DFT results

crystal, space group, method, result
C1 Ge6 La12, R-3, r²SCAN, energy above hull 73 meV/atom; cohesive energy 4.80 eV/atom; states at Fermi level 0.90 per eV per atom; unenhanced Sommerfeld coefficient 40.1 mJ/(mol K²); density 5.98 g/cm³
C2 Cs1 O6 Sr1, C2/c, r²SCAN, energy above hull 70 meV/atom; cohesive energy 5.43 eV/atom; states at Fermi level 0.45 per eV per atom; unenhanced Sommerfeld coefficient 10.7 mJ/(mol K²); density 3.37 g/cm³
Li2AuSb, F-43m, r²SCAN, energy above hull 6 meV/atom; cohesive energy 2.86 eV/atom; states at Fermi level 0.05 per eV per atom; unenhanced Sommerfeld coefficient 0.48 mJ/(mol K²); density 7.85 g/cm³; formation energy with spin-orbit coupling -0.586 eV/atom
Nb8 O14 Sr1, Pbam, r²SCAN, vibrational entropy (50 K) 23 J/(mol K); vibrational entropy (100 K) 92 J/(mol K); vibrational entropy (200 K) 269 J/(mol K); vibrational entropy (298 K) 430 J/(mol K); vibrational entropy (600 K) 777 J/(mol K); vibrational entropy (1000 K) 1058 J/(mol K)